{"formula": "AgFeV2O7", "sg": "P-1", "xc": "r²SCAN+U shifted to the HSE06 gap", "static refractive index n(0)": 2.24, "high-frequency dielectric constant ε_∞": 5.00, "n at 589 nm": 2.36, "optical anisotropy Δn in the long-wavelength limit": 0.187, "birefringence at a wavelength of 589 nm": 0.202, "threshold energy for direct absorption of 1 per micrometer [eV]": 2.79}
{"formula": "Ca2TiO(PO4)2", "sg": "Cc", "xc": "r2SCAN meta-GGA", "remark": "signs depend on the cell's orientation", "Pockels tensor component r33 [pm/V]": -22.6, "Pockels tensor component r13 [pm/V]": -12.3, "Pockels tensor component r53 [pm/V]": -11.1, "Pockels tensor component r11 [pm/V]": -10.6, "Pockels tensor component r31 [pm/V]": -10.6, "Pockels tensor component r51 [pm/V]": -8.27}
{"formula": "ilmenite-type CuVO3", "sg": "R-3", "case": "(10-17) surface", "xc": "r2SCAN meta-GGA", "surface energy [J/m^2]": 0.6}
{"formula": "TlFeC3O4N", "sg": "P2_13", "xc": "r2SCAN meta-GGA", "shear modulus G [GPa]": 4.4, "modulus of elasticity [GPa]": 11.9, "ν": 0.33, "volumetric mass density [g/cm³]": 3.58, "bulk modulus (K) [GPa]": 11.9, "universal anisotropy index (5G_V/G_R + K_V/K_R − 6)": 0.27}
{"formula": "lithium hexafluoroarsenate", "sg": "R-3", "case": "interstitial F (F_i)", "xc": "DD-RSH-CAM", "charge-state transition level (0/+) referenced to the VBM [eV]": 2.77, "charge-state transition level (0/+) under the CBM [eV]": 10.78, "charge-state transition level (−/0) referenced to the VBM [eV]": 9.07, "charge-state transition level (−/0) under the CBM [eV]": 4.48}
{"formula": "CuBSeS", "sg": "I212121", "case": "(012) surface, ending in S over Cu2B2Se2", "xc": "r2SCAN meta-GGA", "E_SS − E_V (filled surface states) [eV]": 0.27, "empty surface state depth below E_C [eV]": 0.69, "scalar surface stress ½ Tr f (positive if tensile) [N/m]": 0.4}
{"formula": "CeFe4B4", "sg": "P4_2/n", "xc": "r2SCAN meta-GGA", "average volume of cerium atoms by Bader partitioning [Å3]": 17.8, "average volume of iron atoms by Bader partitioning [Å3]": 10.2, "average volume of boron atoms by Bader partitioning [Å3]": 9.1}
{"formula": "SrAg2ZrCl8", "sg": "P-1", "xc": "r²SCAN+rVV10", "mean atoms-in-molecules (AIM) charge on Ag [e]": 0.61, "mean atoms-in-molecules (AIM) charge on Sr [e]": 1.65, "mean atoms-in-molecules (AIM) charge on Zr [e]": 2.45, "mean atoms-in-molecules (AIM) charge on Cl [e]": -0.66}
{"formula": "tetragonal CuGaS2(110)/cubic AlP(110) heterojunction", "xc": "r²SCAN+rVV10 with dielectric-dependent hybrid r²SCAN band edges", "valence band offset ΔE_v (positive if lower in AlP) [eV]": 0.42}
{"formula": "Ag2HgGeSe4", "sg": "I-4", "xc": "r²SCANh", "V/N [Å³/atom]": 27}
{"formula": "Sc2ZrTe4", "sg": "C2/m", "xc": "r²SCAN+rVV10", "C46 [GPa]": 4.8}
{"formula": "(010)-oriented aluminum molybdate surface", "sg": "Pbcn", "case": "top layer 4 O, then Mo and 2 Mo", "xc": "r2SCAN meta-GGA", "surface energy [J/m^2]": 0.6}